Calculations on RbRa2BiO5 (space group Immm, no. 71) with r2SCAN yield a field gradient Vzz (Rb) of 8.18 ×10²¹ V/m², a field gradient's asymmetry (Rb) of 0.16, a quadrupole coupling size (Rb) of 26.4 MHz, a highest NQR line (Rb) of 13.3 MHz, a field gradient Vzz (Ra) of -21.9 ×10²¹ V/m² and a field gradient's asymmetry (Ra) of 0.68.